DFT results

r²SCAN predicts that orthorhombic TaNb₆W (No. 38) has a DOS at the Fermi level of 1.16 per eV per atom.
r²SCAN+rVV10 with HSE06 band edges gives indium oxide (110) (Ia3̄) with a potassium telluride (110) (Fm3̄m) overlayer a hole barrier from the film into the substrate of 1.57 eV and an electron barrier from the substrate into the film of 1.75 eV.
r²SCAN gives monoclinic KNiUS₄ (No. 11) a Ni–S nearest-neighbor distance of 2.16 Å, a U–S nearest-neighbor distance of 2.59 Å and a K–S nearest-neighbor distance of 3.19 Å.
HSE gives tetragonal CaAg₂F₁₂ (No. 115) a calculated smallest valence-to-conduction band separation at the same k-point of 2.93 eV and a calculated band gap with SOC of 2.89 eV.
r²SCAN predicts that Ta substituting for Nb in Zr2Nb3Fe (R-3m) (1 in 12) has a near-Fermi-level density of states (DOS, window half-width ≈ 0.4 eV) of 0.843 states/eV per atom.
GGA-PBEsol gives rhombohedral MnIn₂SnO₆ (No. 146) (+3% (101̄0) biaxial strain) a near-Fermi-level density of states (DOS, window half-width ≈ 0.2 eV) of 0.186 states/eV per atom, a spin polarization around the Fermi energy of 92.20 %, a largest on-site spin moment of 4.364 μ_B, an E_strained − E_unstrained of 13.69 meV/atom and a direction-averaged in-plane stress σip (positive for tension) of 6.116 GPa.
r²SCAN predicts that Pd2NbIn (P4/mmm) has a ⟨V_Bader⟩(Pd) of 18.1 Å3, a ⟨V_Bader⟩(Nb) of 14.7 Å3 and a ⟨V_Bader⟩(In) of 16.1 Å3.
r²SCAN shifted to the HSE06 gap predicts that rhombohedral Zn₃Al₂Se₆ (No. 146) has a direct absorption onset at α = 1 μm⁻¹ of 2.97 eV, a calculated absorption onset energy minus bandgap of 0.13 eV, a direct absorption onset at α = 10 μm⁻¹ of 4.09 eV, an absorption coefficient at 589 nm from direct transitions of 0.00 per μm and an ideal solar conversion efficiency of a 0.5 micron thick PV cell without phonon-assisted absorption of 5.1 %.
r²SCAN gives tetragonal ZrIrPtIn (No. 119) a bulk resistivity times mean free path along the axis where the product is largest of 79.4 ×10⁻¹⁶ Ω m².
r²SCAN+rVV10 predicts that amorphous Sn67Ga12W11Zn10 oxide (remark: a learned potential made the glass) has a gravimetric density of 6.537 g/cm3, a Young's modulus of 105.760 GPa, a ⟨CN_cation⟩ of 5.583, an average bond distance of 2.022 Å and a formation energy per atom of -1.814 eV atom⁻¹.
r²SCAN+rVV10 predicts that monoclinic AlC₄N₂H₄Br₃ (No. 15) has a B0 of 16 GPa.
rVV10 predicts that hexagonal Ga₂TeSe (No. 187) (uniaxial strain ε = +2.4% along [112̄0]) has a lowest zone-center optical phonon frequency (negative if imaginary) of 18.68 cm⁻¹.